Ba$_5$Dy$_8$Zn$_4$O$_{21}$ (#87)
functional: r²SCAN
average on-site force constant of Ba: 101 N/m
average on-site force constant of Dy: 252 N/m
average on-site force constant of Zn: 172 N/m
average on-site force constant of O: 145 N/m

tetragonal Zr$_2$Ni (110) on a C15 YRh$_2$ (111) substrate
functional: r2SCAN+rVV10
interfacial work of separation: 4.62 J/m2
minimum distance across the interface d$_{min}$: 2.51 Å
contact potential difference (CPD): 0.23 eV

TaMn$_4$Al$_3$ (#123)
functional: HISS
density of states within about 0.2 eV of the Fermi energy: 0.296 states/eV per atom
near-E$_F$ spin polarization: -17.62 %
max. atomic spin moment m$_s$: 3.989 μB

orthorhombic SrRuO$_3$ (010) on a tetragonal CoPt (001) substrate
functional: r2SCAN+rVV10
interfacial work of separation: 3.96 J/m2
minimum distance across the interface d$_{min}$: 1.94 Å
contact potential difference (CPD): 0.221 eV

MoCoZn (#107)
functional: r²SCAN
reflectivity (450 nm): 56 %
reflectivity (550 nm): 58 %
reflectivity (633 nm): 59 %
reflectivity (650 nm): 59 %

YZn$_2$Al (#63)
functional: r²SCAN
hyperbolic bandwidth: 0.00 eV
average imaginary part of the interband relative permittivity (800–2500 nm): 37

Zr$_4$Nb$_4$SiGe$_3$ (#107)
functional: PBEsol+DMFT
calculated bandgap energy: 0.0 eV

TiO$_2$-ZrO$_2$-SiO$_2$ glass (27 mol% ZrO$_2$ and 8 mol% SiO$_2$, balance TiO$_2$)
functional: r2SCAN+rVV10
remark: a learned potential made the glass
amorphous limit of thermal conductivity (Cahill–Pohl) at 300 K: 1.2 W/(m K)
high-temperature amorphous limit of thermal conductivity (Cahill–Pohl): 1.4 W/(m K)
longitudinal acoustic velocity: 6.07 km s⁻¹
shear wave speed: 3.29 km s⁻¹

Sr2ZnPN (P21/m)
functional: r²SCAN
root mean square displacement (RMSD) of Sr along the crystallographic a axis at 298 K: 0.095 Å
root-mean-square displacement of strontium atoms along b at 298 K: 0.088 Å
u$_{rms}$ of Sr along c at 298 K: 0.089 Å
root mean square displacement (RMSD) of Zn along the crystallographic a axis at 298 K: 0.082 Å
root-mean-square displacement of zinc atoms along b at 298 K: 0.092 Å
u$_{rms}$ of Zn along c at 298 K: 0.098 Å

Sr$_2$CuAuAs$_2$ (#187)
functional: r²SCAN
D(E$_F$) with spin-orbit interaction: 0.016 per eV per atom

defect chalcopyrite ZnAl$_2$Se$_4$ (100), outermost layer half a plane of Se, subsurface ZnAl$_2$, from the bulk band edges
functional: r²SCAN
surface electron affinity χ: 4.2 eV

MgMn$_6$Nb$_4$O$_{18}$ (#143)
functional: r2SCAN+U
effective density of states at the valence band edge at 300 K: 2.9e+20 per cm³
ΔE to next VB (same spin): 0.00 eV
ΔE to VB top of opposite spin: 0.12 eV

Ag$_2$HgZrS$_2$TeSe (#1)
functional: MACE-MPA-0 (machine-learned potential)
enthalpy of formation: -0.5 eV atom⁻¹

TiFe2P2 (P-3m1)
functional: r²SCAN
nearest-neighbour Fe–P distance: 2.20 Å
nearest-neighbour Ti–P distance: 2.59 Å

TaAl (#187)
functional: GGA-PBEsol
enthalpy of formation: -0.2 eV atom⁻¹
experiment: TaAl (phase not stated): formation enthalpy -19.2 kcal/mol (298 K)

La(CN$_2$)Br (#11)
functional: r²SCAN
V$_{zz}$(Br): 7.82 ×10²¹ V/m²
EFG asymmetry parameter η at the Br site: 0.73
magnitude of the Br quadrupole coupling constant: 58.4 MHz
highest NQR transition frequency for Br: 31.7 MHz